DFT results

copper aluminum dioxide (P4mm) by PBEsol => volume of the conventional unit cell 41.78 Å³, number of formula units Z 1
iridium by LDA => cell volume (4 atoms) 55.39 Å³